[r²SCAN with HSE06 band edges] AgSO3F (silver fluorosulfate) (P2_1), point defect C_O, site 2a at 0.49 0.76 0.25: N_unpaired (q = +1) = 1, N_unpaired (q = 0) = 2, N_unpaired (q = -1) = 1, N_unpaired (q = -2) = 0.00
[r²SCAN+rVV10 with HSE06 band edges] AsS (arsenic monosulfide) (Pbcn), point defect V_As, site 8d at 0.12 0.14 0.2: N_unpaired (q = +1) = 0.00, N_unpaired (q = -1) = 0.00, N_unpaired (q = -2) = 1
[r²SCAN with HSE06 band edges] AgZnPO4 (silver zinc phosphate) (P2_1), point defect Mn_Zn, site 2a at 0.06 0.69 0.67 (remark: further charges may be stable): N_unpaired (q = +1) = 4, N_unpaired (q = 0) = 5
[r²SCAN with HSE06 band edges] theta-alumina, point defect S_O, site 4i at 0.16 0 0.61 (remark: further charges may be stable): N_unpaired (q = +4) = 0.00, N_unpaired (q = +2) = 0.00, N_unpaired (q = +1) = 1, N_unpaired (q = 0) = 0.00
[r²SCAN with HSE06 band edges] CaCo2O4 (Pnma), F on O's site, site 4c at 0.3 0.25 0.85 (remark: further charges may be stable): N_unpaired (q = +1) = 0.00, N_unpaired (q = 0) = 3
[r²SCAN+rVV10 with HSE06 band edges] sphalerite-type cadmium telluride, point defect Co_Cd: N_unpaired (q = 0) = 3, N_unpaired (q = -1) = 2
[r²SCAN with HSE06 band edges] ZnBeSe2 (I-42d), point defect Se_Zn: N_unpaired (q = +2) = 0.00, N_unpaired (q = +1) = 1, N_unpaired (q = 0) = 0.00, N_unpaired (q = -1) = 1, N_unpaired (q = -2) = 0.00
[r²SCAN with HSE06 band edges] La4Al2O9 (P2_1/c), point defect Mg_La, site 4e at 0.47 0.58 0.19: N_unpaired (q = +2) = 1, N_unpaired (q = +1) = 0.00, N_unpaired (q = 0) = 1, N_unpaired (q = -1) = 0.00
[r²SCAN with HSE06 band edges] InNbO4 (indium niobate) (C2/m), point defect V_Nb: N_unpaired (q = -5) = 0.00
[r²SCAN with HSE06 band edges] CaAl2O4 (monocalcium aluminate) (P2_1/m), point defect La_Ca (remark: further charges may be stable): N_unpaired (q = +1) = 0.00, N_unpaired (q = 0) = 1
[r²SCAN with HSE06 band edges] Rb4Mg3H10 (Cmce), interstitial Cu (remark: further charges may be stable): N_unpaired (q = +3) = 0.00, N_unpaired (q = +1) = 0.00, N_unpaired (q = 0) = 1, N_unpaired (q = -1) = 0.00
[r²SCAN with HSE06 band edges] BaTaF7 (Pa-3), point defect V_F, site 24d at 0.1 0.13 0.77: N_unpaired (q = +1) = 0.00, N_unpaired (q = 0) = 1
[r²SCAN+rVV10 with HSE06 band edges] chalcopyrite-ordered Ga2SbAs, point defect V_Sb: N_unpaired (q = +1) = 0.00, N_unpaired (q = -1) = 0.00, N_unpaired (q = -2) = 1, N_unpaired (q = -3) = 0.00
[r²SCAN+rVV10 with HSE06 band edges] MgBe2Te3 (Cc), point defect Te_i: N_unpaired (q = +2) = 0.00, N_unpaired (q = +1) = 1, N_unpaired (q = 0) = 0.00, N_unpaired (q = -1) = 1, N_unpaired (q = -2) = 0.00
[r²SCAN+rVV10 with HSE06 band edges] CdAlSbTe (R3m), point defect Sb_Te: N_unpaired (q = 0) = 1, N_unpaired (q = -1) = 0.00
[r²SCAN with HSE06 band edges] scheelite-type yttrium orthovanadate, point defect Vac_V: N_unpaired (q = -5) = 0.00
[r²SCAN with HSE06 band edges] K3Cd2SbO6 (C2/m), point defect N_O, site 4i at 0.27 0 0.69: N_unpaired (q = +1) = 2, N_unpaired (q = 0) = 1, N_unpaired (q = -1) = 0.00
[r²SCAN with HSE06 band edges] Lu2ZrO5 (Cmcm), Zr on Lu's site (remark: further charges may be stable): N_unpaired (q = +1) = 0.00, N_unpaired (q = 0) = 1
[r²SCAN with HSE06 band edges] HfO2 (Pca21), Co on Hf's site: N_unpaired (q = +2) = 1, N_unpaired (q = +1) = 2, N_unpaired (q = -1) = 4, N_unpaired (q = -2) = 3, N_unpaired (q = -3) = 2
[r²SCAN with HSE06 band edges] WZ aluminum arsenide, point defect N_As: N_unpaired (q = 0) = 0.00, N_unpaired (q = -1) = 1
[r²SCAN with HSE06 band edges] monazite-type lanthanum vanadate, point defect Vac_V: N_unpaired (q = +2) = 1, N_unpaired (q = +1) = 0.00, N_unpaired (q = 0) = 1, N_unpaired (q = -2) = 1, N_unpaired (q = -3) = 0.00
[r²SCAN with HSE06 band edges] beta-Ga2O3 (C2/m), Sb on Ga's site, site 4i at 0.34 0 0.19: N_unpaired (q = +2) = 0.00, N_unpaired (q = +1) = 1, N_unpaired (q = 0) = 0.00
[r²SCAN with HSE06 band edges] K2Cd(SeO3)2 (R-3m), point defect N_O: N_unpaired (q = +1) = 0.00, N_unpaired (q = 0) = 1, N_unpaired (q = -1) = 0.00
[r²SCAN with HSE06 band edges] YAlO3 (Pnma), Al vacancy: N_unpaired (q = -2) = 1, N_unpaired (q = -3) = 0.00